| Compound | Space group | Case | Method | Result |
|---|---|---|---|---|
| LiMo2O11P2 | P2_1/m | - | r2SCAN+U | net magnetic moment μ 0.03 Bohr magnetons per atom |
| Al3CaPd | Pnma | - | r2SCAN | number of 4d electrons per palladium atom in filled states 9.3; Pd 4d-band center vs. E_F (occupied states) -4.36 eV; number of 3p electrons per aluminum atom in filled states 2.4; Al 3p-band center vs. E_F (occupied states) -3.02 eV |
| CoPd2Pt5 | I4/mmm | - | r2SCAN | largest magnetic moment from the spin density integrated over an atomic sphere 2.34 μB |
| AgIrO4 | P-1 | - | r2SCAN | product of resistivity and electron mean free path along the least favourable axis 131 ×10⁻¹⁶ Ω m² |
| N2OZr2 | C2/m | - | r2SCAN | enthalpy of formation -2.32 eV atom⁻¹ |
| ordered Ti3In0.5Ga0.5N | Fm-3m | - | vdW-DF3-opt1 | cell volume per atom 13.9 Å³/atom |
| PbVO2(SeO3)F | Pbca | - | r2SCAN | number of 6s electrons per lead atom in filled states 1.9; occupied Pb 6s band center relative to the valence band maximum -4.68 eV; number of 6p electrons per lead atom in filled states 0.7; occupied Pb 6p band center relative to the valence band maximum -3.35 eV; number of 3d electrons per vanadium atom in filled states 2.9; occupied V 3d band center relative to the valence band maximum -3.13 eV |
| YN0.733S0.267 | Fm-3m | random alloy | r2SCAN | average yttrium–nitrogen nearest-neighbour (NN) separation 2.49 Å; average yttrium–sulfur nearest-neighbour (NN) separation 2.69 Å |
| NiZr2Se4 | Cm | - | r2SCAN | L* 66; CIELAB a* (+ red, − green) 1; CIELAB yellow-blue coordinate b* 1; metric chroma C*_ab 1 |
| As4Ga2Sr3 | C2/c | p-type transport | HSE06 with spin–orbit coupling | maximum PF/τ at 300 K 2.6 ×10¹⁰ W/(m K² s); maximum PF/τ at 600 K 7.0 ×10¹⁰ W/(m K² s); maximum PF/τ at 900 K 13 ×10¹⁰ W/(m K² s) |
| HfP2Se6 | R3 | - | r2SCAN+rVV10 and r2SCAN | maximum longitudinal piezoelectric stress coefficient 0.08 C/m2; largest longitudinal piezoelectric charge coefficient 2.2 pC/N; max. piezo charge constant d (shear mode) 4.6 pC/N; absolute value of the hydrostatic piezoelectric charge coefficient 0.4 pC/N; longitudinal g_max 21.4 mV m/N; maximum k_t² 0.1 % |
| Fe3Co2Ni7 | C2 | (001) surface, 6.0 Å film | PBEsol | γ_surf 2.52 J/m2 |